First-principles data

Calculations on tetragonal Cs₂MgI₂Br₂ (I4/mmm) with r2SCAN+rVV10 yield a hull distance of 84 meV per atom, a cohesive energy per atom of 3.01 eV/atom, a theoretical density of 3.97 g/cm³ and an E_form (SOC) of -1.682 eV/atom.

Calculations on rhombohedral Y₃Ni₈Pd (R3m) with DFT-r2SCAN yield an average Bader volume per Y atom of 13.9 Å^3, an average Bader volume per Ni atom of 14.0 Å^3 and an average Bader volume per Pd atom of 18.4 Å^3.

Calculations on hexagonal IrB₃ (P6̄m2) with DFT-r2SCAN yield a real part of the dielectric function at 633 nm of -3.5 and an imaginary dielectric function ε_2(633 nm) of 5.5.

With DFT-r2SCAN, we obtain for Ca4SSe3 (Cmmm) (-1.2% biaxial strain in the (001) plane) a lowest optical-branch frequency at the BZ center (negative for an imaginary mode) of 90.94 1/cm, a one-third of the trace of the high-frequency dielectric tensor of 5.001 and a n_∞ (orientational average) of 2.236.

Calculations on monoclinic La₂MnAlS₆ (P2₁/c) with DFT-r2SCAN yield a ratio of bulk to shear moduli (K/G) of 2.02, a P-wave velocity V_P of 5.19 km/s, a sound velocity v_T (shear mode) of 2.83 km/s, a Debye sound velocity v_D of 3.16 km/s, a Debye temperature θ_D of 341 K and an amorphous limit of the lattice thermal conductivity of 0.79 W/mK.

With r2SCAN+rVV10, we obtain for tetragonal Sr₈P₅Cl (I4̄) a Sr–P nearest-neighbor distance of 2.98 Å and a Sr–Cl nearest-neighbor distance of 3.14 Å.

With r2SCAN+rVV10, we obtain for orthorhombic Na₂Ga₂GeSe₆ (Fdd2) a hole mass along the a-axis of 0.87 mₑ, a m_h* along c of 1.4 mₑ and a b-axis hole mass m_h,b of 3.5 mₑ.

With HSE06 + spin-orbit coupling, we obtain for CB electrons in monoclinic Sc₂Ti₂O₇ (C2/m) a Seebeck coefficient at room temperature and a carrier concentration of 1e+18 cm⁻³ of -721 μV/K, a Seebeck coefficient at room temperature and a carrier concentration of 1e+19 cm⁻³ of -523 μV/K, a Seebeck coefficient at room temperature and a carrier concentration of 1e+20 cm⁻³ of -328 μV/K and a Seebeck coefficient at room temperature and a carrier concentration of 1e+21 cm⁻³ of -153 μV/K.

Calculations on hexagonal HoHg₃ (P6₃/mmc) with DFT-r2SCAN yield a L* of 85, a redness (a*) of 3, a CIE 1976 b* coordinate of 6 and a colour coordinate C* (CIELAB) of 6.

With DFT-r2SCAN, we obtain for MnCo3Zn (Cmcm) a plasma energy ħω_p of 4.77 eV, a v_F,rms of 3.93 ×10⁵ m/s, a bulk resistivity × electron mean free path of 11.5 ×10⁻¹⁶ Ω m², a smallest intraband plasma frequency of 4.42 eV, a plasma frequency along the direction where it is highest of 5.17 eV and a resistivity scaling figure of merit ρλ for the best axis of 9.56 ×10⁻¹⁶ Ω m².

Calculations on LaPtSi3 (I4mm) with DFT-r2SCAN yield an unscreened free-electron (Drude) plasma energy of 4.52 eV, a minimum Drude plasma frequency over polarization directions of 2.84 eV, a position of the lowest plasmon resonance of 16.12 eV, a percentage of solar radiation absorbed by an opaque slab of 45 %, a luminous transmittance T_lum for a 10 nm thin film of 20 % and a width of the hyperbolic frequency range of 0.00 eV.

Calculations on a neutral Ni vacancy in Ni2GeSi (P21/m) (site 2e at 0.0 0.25 0.3, Ni-rich) with DFT-r2SCAN yield an E_f of 1.7 eV.

With HSE06 + spin-orbit coupling, we obtain for C40 CrSi₂ (P6₂22) a Seebeck coefficient S of the undoped material at 900 K of 187 μV/K.

With DFT-r2SCAN, we obtain for triclinic CsH₃As₄O₁₂ (P1) an average Bader volume per Cs atom of 35.9 Å^3, an average Bader volume per H atom of 1.7 Å^3, an average Bader volume per As atom of 6.8 Å^3 and an average Bader volume per O atom of 15.8 Å^3.

With DFT-r2SCAN, we obtain for monoclinic Zr₄N₅ (C2/m) a ħω_max of 89 meV.

With DFT-r2SCAN, we obtain for orthorhombic Ca₃MgO₄ (Pmmm) an electric field gradient V_zz at Mg of 0.97 ×10²¹ V/m², an asymmetry parameter η of the Mg EFG tensor of 0.63, a magnitude of e²qQ/h at the Mg site of 4.68 MHz and a highest nuclear quadrupole resonance frequency of magnesium of 1.32 MHz.

With DFT-HSE06, we obtain for Dy2Zr2O7 (Fd-3m) an average volume per atom of 13 Å³/atom.

With DFT-r2SCAN, we obtain for monoclinic Ag₂As₃Se₆ (C2/m) an ε″ (interband, 3 eV) of 34 and an ε″ (interband, 5 eV) of 4.1.

Calculations on tetragonal Zr₄CoAg (P4/mcc) with DFT-r2SCAN yield a small-sphere absorption in water over the 400–700 nm range of 16 μm²/μm³ and a small-sphere absorption in water over the 700–1350 nm range of 4.2 μm²/μm³.

With PET-OMAD-S (machine-learned potential), we obtain for trigonal Cs₂AgRhCl₆ (P3̄m1) a lowest optical-branch frequency at the BZ center (negative for an imaginary mode) of 39.02 1/cm.

With DFT-r2SCAN, we obtain for tetragonal Ti₃CrRh₂ (P4/mmm) a Ti 3d projected DOS at the Fermi level (states/eV per Ti atom) of 0.62, a Cr 3d projected DOS at the Fermi level (states/eV per Cr atom) of 0.66 and a Rh 4d projected DOS at the Fermi level (states/eV per Rh atom) of 0.46.

With DFT-r2SCAN, we obtain for tetragonal Ca₂MgSnN (P4/mmm) a Mg–N nearest-neighbor distance of 2.08 Å, a Ca–N nearest-neighbor distance of 2.52 Å and a Ca–Sn nearest-neighbor distance of 3.27 Å.

With DFT-r2SCAN, we obtain for tetragonal Ca₂Zn₄InGa₃ (P4̄m2) a per-atom electron population of the occupied Ga(4s) states of 1.5, an E_F-referenced center of mass of the occupied Ga 4s partial DOS of -6.38 eV, a per-atom electron population of the occupied Ga(4p) states of 3.2 and an E_F-referenced center of mass of the occupied Ga 4p partial DOS of -2.51 eV.

With MEAM (force field), we obtain for C15 TiCo₂ (biaxially strained by +3% in the (110) plane) a lowest optical-branch frequency at the BZ center (negative for an imaginary mode) of 85.24 1/cm.

Calculations on tetragonal FeAgZn₄ (P4/mmm) with DFT-r2SCAN yield an electric field gradient V_zz at Fe of 5.79 ×10²¹ V/m², an asymmetry parameter η of the Fe EFG tensor of 0.00, an electric field gradient V_zz at Ag of 3.55 ×10²¹ V/m² and an asymmetry parameter η of the Ag EFG tensor of 0.00.

Calculations on hexagonal NaSm₃GeS₇ (P6₃) (T = 600 K) with DFT-r2SCAN yield a cutoff frequency for 50% of the phonon heat transport in 100 nm grains of 44 1/cm and a cutoff frequency for 90% of the phonon heat transport in 100 nm grains of 114 1/cm.

Calculations on rhombohedral Sr₆NiAu₂ (R3̄) with DFT-r2SCAN yield a saturation magnetization of 0.003 T and a spin polarization of the density of states at the Fermi level of 7 %.

Calculations on erbium on the yttrium site (Er_Y) in orthorhombic YBO₂Se (Cmc2₁) (at the defect's most favorable μ limit) with r2SCAN with HSE06 band edges yield a formation energy at the VBM for charge state +1 of 0.39 eV, a formation energy at the VBM for charge state 0 of 0.45 eV and a formation energy at the VBM for charge state -2 of 7.61 eV.

With DFT-PBEsol, we obtain for orthorhombic Ga₂In₂BN₅ (Imm2) a calculated minimum direct energy gap of 0.676 eV.

Calculations on Ti6InC (R-3) with DFT-r2SCAN yield a C11 of 210 GPa, a C12 of 79.0 GPa, a C13 of 79.6 GPa, a C33 of 233 GPa, a C44 of 63.0 GPa and a C14 of 8.0 GPa.

With DFT-r2SCAN, we obtain for orthorhombic CdMg₃SeTe₃ (Amm2) a theoretical density of 4.160 g/cm³, a mean nearest-neighbor separation of 2.699 Å, an a of 4.514 Å, a unit-cell edge length b of 9.013 Å, a c-axis lattice parameter of 12.70 Å and an avg. NN distance at the Mg site (4 neighbors) of 2.751 Å.

With r2SCAN+U, we obtain for CaV2O4 (C2221) an RMS atomic displacement (O, a axis, 298 K) of 0.067 Å, an RMS atomic displacement (O, b axis, 298 K) of 0.069 Å and an rms vibrational amplitude of oxygen in the c direction at 298 K of 0.069 Å.